First-principles data

compound; space group; theory; result
Ga₅B₃As₈; R3m, No. 160; PBEsol; "cell volume (hexagonal axes) 918.4 Å³; number of formula units Z 3; volume per atom 19.13 Å³"
Hg₂SnGeAs₄; I-4, No. 82; SG4; "cell volume 424.5 Å³; number of formula units Z 2; volume per atom 26.53 Å³"
Zn₃Cr₃O₈; R-3m, No. 166; HSE06; cell volume (hexagonal axes, 42 atoms) 435.5 Å³
Sr₄CaS₅; I4/mmm, No. 139; r²SCANh; "cell volume 533.9 Å³; number of formula units Z 2"
L10 PdPt; P4/mmm; EAM (force field); "cell volume 29.49 Å³; number of formula units Z 1"
LaBiAl₂O₆; P4/mmm, No. 123; PET-OMat-S (machine-learned potential); "cell volume 109.6 Å³; number of atoms in the cell 10"
TaAs; P-62m; PET-MAD-S 1.6 (machine-learned potential); cell volume (Z = 3) 120.4 Å³
hafnium digermanide; Cmcm, No. 63; PBEsol; "cell volume 209.6 Å³; number of formula units Z 4"
Cu₃Nb₇O₁₉; R-3c, No. 167; r²SCAN+U; cell volume (hexagonal axes, Z = 6) 2053 Å³
cobalt triantimonide skutterudite; -; PBEsol, at 300 K with vibrations, on the crystal relaxed again in that; "cell volume 731.8 Å³; number of formula units Z 8"
ordered Zr₀.₅Ti₁.₅Mo; Cmmm, No. 65; r2SCAN; cell volume (12 atoms) 207.6 Å³
TlGaPAs; Pmm2; PBEsol; "cell volume (Z = 1) 99.00 Å³; volume per atom 24.75 Å³"
Zr₄N₃; R-3m, No. 166; PBEsol; cell volume (hexagonal axes, 21 atoms) 284.2 Å³
Sc₂SiTe₅; C2/m, No. 12; r²SCAN+rVV10; "cell volume 2926 Å³; number of atoms in the cell 96"
LaGa2; P6/mmm; PBEsol; "cell volume 69.24 Å³; number of atoms in the cell 3"
C54 titanium disilicide; -; vdW-DF3-opt2; "cell volume (Z = 8) 337.4 Å³; volume per atom 14.06 Å³"
NbNi₃Al₄; Pm, No. 6; r²SCAN+rVV10; "cell volume (Z = 1) 105.8 Å³; volume per atom 13.23 Å³"
stannite Zn₂CuInS₄; I-42m, No. 121; PET-OMat-S (machine-learned potential); cell volume (16 atoms) 335.0 Å³
Mg4ZnSe5; I-4m2; PBEsol+U; "cell volume 505.5 Å³; number of atoms in the cell 20"
TiMnRh2; Pmmm; PET-OMat-S (machine-learned potential); "cell volume 57.57 Å³; number of formula units Z 1"
KCuC₂; C2/m, No. 12; r2SCAN; cell volume (Z = 2) 178.1 Å³
V3CoSi4; R3; PBEsol; cell volume (hexagonal axes, 24 atoms) 297.1 Å³
CePd2Ge2; I4/mmm; r2SCAN; cell volume (10 atoms) 190.5 Å³
Hf₂ZrSe₆; P-3m1, No. 164; r²SCAN+rVV10; "cell volume 228.2 Å³; number of atoms in the cell 9"